When NaMgSb (P4/nmm) is calculated with BEEF-vdW, the unit cell volume is 167.7 Å³ and the number of atoms in the cell is 6.